First-principles data

We ran DFT-r2SCAN on CeCuH4 in Ama2, #40 (300 K) (remark: metallic, and in good metals electrons carry most of the heat; the lattice part leaves out scattering by electrons, so may be too high) and found that its phononic part of the thermal conductivity is 11 W/mK, its κL (isotopically pure) is 11 W/mK, its κph with boundary scattering for 100 nm grains is 6.7 W/mK, its lattice contribution to the thermal diffusivity is 5.0 mm²/s, its heat capacity at constant volume (Cv) is 2.09 MJ/(m³ K) and its anharmonic linewidth/frequency (heat-capacity-weighted, %) is 3.1.
We ran DFT-PBEsol on a thin film exposing the (100) face of LaPtRhGe2 (with a thickness of about 8 Å, orientation given in the ordered crystal's own axes) and found that its density of states within about 0.2 eV of the Fermi energy is 0.650 states/eV per atom.
We ran r2SCAN+rVV10 on SbAsTeSe2 in R3m, #160 and found that its strain ε of the layer when freed from the bulk is -0.4 %, its stacking period per layer in the parent crystal is 9.71 Å and its shortest interlayer contact distance d_min is 3.78 Å.
We ran DFT-r2SCAN on Fe2CoSn in F-43m, #216 and found that its L* is 81, its a* (CIELAB colour) is 3, its CIE b* is 8 and its C* (CIELAB color) is 9.
We ran DFT-r2SCAN on ordered Hf1.5Zr0.5Ag in P4mm, #99 and found that its DOS at the Fermi level (SOC included) is 0.39 per eV per atom.
When the La 3d5/2 core level of La2Zr2O7 (lanthanum zirconate) in Fd-3m, #227 is calculated with DFT-HSE06, the BE relative to the VBM is 826.86 eV.
We ran DFT-r2SCAN on VCr2Cu in Cmme, #67 and found that its formation energy from the elements is 0.0 eV atom⁻¹.
When CaRh2Bi2 in P2_1/m, #11 is calculated with DFT-r2SCAN, the bare conduction-electron plasma energy Ep is 3.53 eV, the lowest principal unscreened plasma frequency is 2.26 eV, the energy of the lowest plasmon mode is 12.15 eV, the Q_LSP (−ε′/ε″) at 633 nm is 0.38, the absorptance averaged over the solar spectrum in the opaque limit is 42 % and the daylight transmittance of a 10 nm film is 38 %.